[r²SCAN+U] triclinic FeTiO3(001) surface (P1), outermost layer Fe, subsurface 3 O: average surface energy = 0.75 J m-2, mean direction-averaged surface stress (tensile positive) = -2.0 N/m
[r2SCAN meta-GGA] orthorhombic La6Mg5Ga(001) surface (Cmmm), outermost layer 3 Mg, subsurface 3 La and, on the other side, outermost layer 3 La, subsurface Mg2Ga: average surface energy = 0.86 J m-2, mean direction-averaged surface stress (tensile positive) = 1.1 N/m
[r2SCAN meta-GGA] tetragonal Ba8Hf3Sb4O24(101) surface (I4/mmm), outermost layer Ba (out of Ba2O), subsurface SbO4, Ba2O and O and, on the other side, outermost layer BaO (out of Ba2O), subsurface O: average surface energy = 1.16 J m-2, mean direction-averaged surface stress (tensile positive) = 0.8 N/m
[r²SCAN+rVV10] monoclinic Ba6IrO2(110) surface (C2/c), outermost layer Ba, subsurface Ba and, on the other side, outermost layer Ba, subsurface Ir: average surface energy = 0.32 J m-2, mean direction-averaged surface stress (tensile positive) = 0.3 N/m
[r2SCAN meta-GGA] monoclinic NdCrOSe2(001) surface (C2/m), outermost layer Se, subsurface Cr and, on the other side, outermost layer NdSe, subsurface O: average surface energy = 0.88 J m-2, mean direction-averaged surface stress (tensile positive) = 1.1 N/m
[r2SCAN meta-GGA] cubic GdCu4In(111) surface (F-43m), outermost layer 3 Cu, subsurface Gd and, on the other side, outermost layer In, subsurface Cu: average surface energy = 1.58 J m-2, mean direction-averaged surface stress (tensile positive) = 1.0 N/m
[r2SCAN meta-GGA] triclinic Al11O15N(01-1) surface (P1), outermost layer Al, subsurface 2 Al and 8 O and, on the other side, outermost layer Al, subsurface 2 Al and O7N: average surface energy = 1.87 J m-2, mean direction-averaged surface stress (tensile positive) = -1.6 N/m
[r2SCAN meta-GGA] cubic Li2PtIn(100) surface (F-43m), outermost layer LiIn, subsurface LiPt and, on the other side, outermost layer LiPt, subsurface LiIn: average surface energy = 1.07 J m-2, mean direction-averaged surface stress (tensile positive) = 1.0 N/m